Formula, Method, Separation work [J/m²], Work of adhesion (capped at twice the metal surface energy) [J/m²], Contact angle θ [°], Film–substrate separation [Å]
Mo(110) on MoO2(100) (tugarinovite structure), r²SCAN+rVV10, 2.74, 2.74, 101, 1.51